First-principles data

crystal; symmetry; functional; result
ScMn2Ga5; I4/mmm; DFT-r2SCAN; "unit cell volume 248.6 Å³; number of formula units Z 2"
Al2In2PSb2As; C2, monoclinic; DFT-PBEsol; "volume of the conventional unit cell 441.1 Å³; number of formula units Z 2"